Crystal & Symmetry & System & experimental value & Method & Remark & Result \\
\hline
ScTiIr$_{2}$ & P4/mmm & - & - & r2SCAN & - & formation energy from the elements -1.03 eV/atom \\
Ti$_{4}$As$_{3}$ (211) surface & I$\bar{4}$3d & - & - & PBEsol & - & surface energy σ 1.67 J/m2 \\
Au$_{2}$CuPS$_{4}$ & I$\bar{4}$ & - & - & PET-OMAD-S (machine-learned potential) & - & lowest optical phonon frequency at Γ (imaginary shown as negative) -27.86 1/cm \\
Ti$_{3}$Rh$_{2}$Pd$_{2}$ & C2/m & - & - & r2SCAN & - & Ti 3d electron count per atom (filled states) 2.8; barycentre of the filled part of the Ti 3d band referenced to the Fermi energy -2.53 eV; Rh 4d electron count per atom (filled states) 8.3; barycentre of the filled part of the Rh 4d band referenced to the Fermi energy -3.29 eV; Pd 4d electron count per atom (filled states) 9.2; barycentre of the filled part of the Pd 4d band referenced to the Fermi energy -3.77 eV \\
amorphous 38.9In$_{2}$O$_{3}$-33.3MgO-27.8SiO$_{2}$ (mol%) & - & - & - & r²SCAN+rVV10 & a learned potential made the glass & density 5.29 g/cm3 \\
Ba2PdAuAl6 & R-3m & - & - & r2SCAN & - & volume-normalised absorption cross-section of a small spherical particle in water over 400–700 nm 13 μm²/μm³; volume-normalised absorption cross-section of a small spherical particle in water over 700–1350 nm 4.1 μm²/μm³ \\
thortveitite-type Sc$_{2}$Ge$_{2}$O$_{7}$ & C2/m & pressurized to 6 GPa & Sc2Ge2O7 (C2/m) at ambient pressure: refractive index = 1.847 & HSE06+BSE & - & E$_{b}$ (lowest direct exciton) 0.961 eV; E$_{X}$ (lowest bright state) 5.705 eV; optical absorption threshold at 10 per micron 5.755 eV; reflectivity at 589 nm 11.06 %; real refractive index (589 nm) 1.996 \\
MgInIO$_{6}$ & P321 & - & - & r²SCAN+rVV10 & - & net magnetization 0.00 μB/atom \\
TiTa & P4/mmm & - & - & r²SCAN-L & - & formation energy from the elements 0.13 eV/atom \\
TmAcWO6 & P312 & interstitial H & - & HSE06 & 4f levels left out & charge-state transition level (0/+1) referenced to the VBM 3.89 eV; charge-state transition level (0/+1) under the CBM 0.79 eV; charge-state transition level (−1/0) referenced to the VBM 4.32 eV; charge-state transition level (−1/0) under the CBM 0.36 eV \\
Sr$_{2}$AuSbO$_{6}$ & C2/m & - & - & r2SCAN & - & volume 14.3 Å^3/atom \\
I4/mmm TiAl3(101) on R-3m Ge4As2Te7(0001) & - & - & - & r²SCAN+rVV10 with HSE06 band edges & this method failed a lab check: a barrier's change between two metals on one substrate & E$_{F}$ − E$_{v}$ at the interface 0.0722 eV \\
Nb3Ir & Pm-3n & - & - & PBEsol + spin-orbit coupling & - & superconducting gap parameter Δ 1.0 meV; relative spread of the superconducting gap 28 %; London penetration depth λ$_{L}$ 69 nm; coherence length 40 nm; phonon-enhanced Sommerfeld coefficient 14 mJ/(K² mol of formula units); Fermi-level density of states g(E$_{F}$) summed over spin 0.85 per eV per atom \\
CaGa$_{2}$Se$_{4}$ & I422 & point defect F$_{Se}$ & - & r²SCAN+rVV10 with HSE06 band edges & further charges may be stable & emission FWHM at room temperature for hole capture in charge state -1 0.47 eV \\
CuZrTiSe$_{4}$ & Imma & Cu hopping between interstitial positions, path: the easiest & - & r²SCAN on a learned potential's paths & - & migration energy barrier 0.20 eV \\
Ag2MgSiS4 & I-4 & electrons & - & HSE06 + spin-orbit coupling & - & Seebeck coefficient S at room temperature and doping concentration 1e+18 cm⁻³ -317 μV K⁻¹; Seebeck coefficient S at room temperature and doping concentration 1e+19 cm⁻³ -139 μV K⁻¹; Seebeck coefficient S at room temperature and doping concentration 1e+20 cm⁻³ -37 μV K⁻¹ \\
Y$_{2}$GeBr$_{2}$ & R$\bar{3}$m & - & - & vdW-DF3-opt1 & - & calculated VBM–CBM gap 0.16 eV \\
BaSr$_{2}$Ag$_{3}$O$_{6}$ & C2/m & - & - & MACE-MPA-0 (machine-learned potential) & - & volume 16.1 Å^3/atom \\
Rb4SeTe & R-3m & - & - & PET-OMat-S+D3(BJ) (machine-learned potential) & - & lowest optical phonon frequency at Γ (imaginary shown as negative) 34.81 1/cm \\
AuGa$_{2}$Se$_{4}$ & P$\bar{4}$2m & - & - & r²SCAN+rVV10 & - & barycentre of the filled part of the Se 4p band referenced to the Fermi energy -3.02 eV \\
AgGa$_{2}$AsSe$_{2}$ & I$\bar{4}$m2 & point defect C$_{As}$ & - & HSE06 & - & charge-state transition level (−1/0) referenced to the VBM 0.06 eV; charge-state transition level (−1/0) under the CBM 0.86 eV \\
Al$_{2}$SiSe & I$\bar{4}$2d & - & - & HSE06 & - & volume 23.4 Å^3/atom \\
BaMg2PtAg & I4mm & (001) surface, ending in half a plane of Ag over 2 Mg & - & r2SCAN & - & work function 3.59 eV \\
breithauptite (NiSb) & P6$_{3}$/mmc & - & - & BEEF-vdW & without LO-TO splitting & highest-frequency Γ mode without LO–TO splitting 243 1/cm \\
FrAt & Pm-3m & - & - & PBEsol & - & volume 51.0 Å^3/atom \\
YPd$_{3}$Zn$_{2}$ & P6$_{3}$/mmc & - & - & r2SCAN & - & ε$_{2}$^inter(3 eV) 9.3; ε$_{2}$^inter(5 eV) 7.4 \\
LaGeBi & Cmcm & - & - & r²SCAN+rVV10 & - & elastic shear modulus 40.9 GPa; elastic modulus (E) 101 GPa; Poisson's ratio σ 0.24; density 8.22 g/cm3; bulk modulus 62.9 GPa; elastic anisotropy index Aᵁ 0.36 \\
Na$_{2}$CrCl$_{4}$ & P2$_{1}$/c & - & - & r²SCAN+U shifted to the HSE06 gap & - & long-wavelength refractive index 1.67; high-frequency dielectric constant 2.78; real refractive index (589 nm) 1.69; double refraction at long wavelengths 0.045; Δn at 589 nm 0.048; Abbe number V$_{d}$ 40 \\
alpha-ZnP$_{2}$ (101) surface & P4$_{3}$2$_{1}$2 & top layer ZnP, then P & - & r2SCAN & - & direction-averaged surface stress (tensile positive) 1.0 N/m \\
HfS$_{3}$ & P2$_{1}$/m & under uniaxial strain of -3% in the [010] direction & - & optB88-vdW & - & volume 20.4 Å^3/atom \\
La$_{3}$(BO$_{3}$)S$_{3}$ & P$\bar{1}$ & - & - & r2SCAN & - & electron effective mass m$_{e}$* (9° off the b-axis) 0.48 m₀; m$_{e}$* at 9° from the (100) plane normal 0.56 m₀; electron effective mass perpendicular to the ab plane 43 m₀ \\
HfRhSi & P$\bar{6}$2m & spin-orbit: if heavy & - & Eliashberg theory (on r²SCAN's linear response, with PBEsol's spin-orbit correction) & - & r2SCAN-based isotropic Migdal–Eliashberg critical temperature corrected for spin-orbit interaction where applicable 1.3 K; anisotropic Migdal–Eliashberg critical temperature T$_{c}$ (r²SCAN, SOC-corrected where applicable) 1.6 K; λ$_{ep}$ (r2SCAN, with any SOC correction) 0.51; r2SCAN logarithmically averaged phonon energy ħω_log, with the spin-orbit coupling correction if any 15.4 meV; linear specific heat coefficient γ$_{el}$ (r2SCAN, incl. any SOC correction) 6.08 mJ/(mol K²); defect-free London length λ$_{L}$ calculated with r2SCAN, including the spin-orbit correction if any 86 nm \\